Simulation summary

compound  space group  theory  net magnetic moment [μB per formula unit]
Li3 O2 Rb1  C2/m, No. 12  r2SCAN meta-GGA  0.00
C5H6O6U  P2_1/c, No. 14  r2SCAN+rVV10  0.00